Simulation summary

Al$_{12}$NiLa$_4$ (Im$\bar{3}$m, #229) was studied in r²SCAN, where its volume per atom equals 21 Å^3/atom.